Calculated properties

formula; symmetry; method; largest local spin moment inside an integration sphere [Bohr magnetons]
monoclinic FeGe3Zr3; C2/m; r²SCAN; 2.25
cubic MnS4Zn3; P-43m; r²SCAN; 4.18